Simulation summary

Al7Co16Zr6 (Fm-3m, cubic) by r2SCAN → DOS at the Fermi level 0.69 per eV per atom
HgCa2SrF8 (Pmmm, orthorhombic) by r2SCAN → conduction-band effective mass along a 0.77 m₀, conduction-band effective mass along b 0.77 m₀, c-axis electron effective mass 1.3 m₀
La2NiPt3Ga4 (P-4m2) by r2SCAN → E_f -0.96 eV per atom
C11H9ClN2O2 (P-1, triclinic) by r2SCAN+rVV10 → m*_DOS (electrons) 4.8 m₀, electron effective density of states (Nc) at 300 K 2.7e+20 per cm³, energy separation between the two lowest conduction bands 0.17 eV, hole effective mass 5.7 m₀, m*_DOS,h 6.2 m₀, NV (300 K) 3.8e+20 per cm³
Ti7LiCs3O16 (P1, triclinic), Al atom occupying a Ti lattice site, 1a site at (0.2, 0.1, 0.62) by HSE06 (remark: further charges may be stable) → E(-1/+1) - E_VBM 0.92 eV, E_CBM - E(-1/+1) 3.64 eV
marcasite-type OsTe2, electrons in the conduction band by HSE06 + SOC → Seebeck coefficient S at T = 900 K and doping concentration 1e+18 cm⁻³ -592 μV/K, Seebeck coefficient S at T = 900 K and doping concentration 1e+19 cm⁻³ -411 μV/K, Seebeck coefficient S at T = 900 K and doping concentration 1e+20 cm⁻³ -226 μV/K, Seebeck coefficient S at T = 900 K and doping concentration 1e+21 cm⁻³ -117 μV/K
Cu2ZnSiSe4 (Pmn21), N on Se's site, site 2a at 0 0.68 0.35 by r2SCAN with HSE06 band edges (remark: further charges may be stable) → ZPL energy for electron capture by the 0 charge state 1.30 eV, Franck–Condon shift for electron capture at charge 0 0.12 eV, mean phonon energy Eph for capture of an electron by the 0 charge state 53 meV, classical electron capture barrier for charge state 0 2.78 eV, emission maximum assuming radiative electron capture by a center of charge 0 1.17 eV, spectral width of the emission at T = 300 K (e⁻ capture, initial q = 0) 0.22 eV
In3ZrF7 (P1) by r2SCAN + SOC → valence-band spin-splitting energy 0.00 meV, spin splitting of the conduction band 10 meV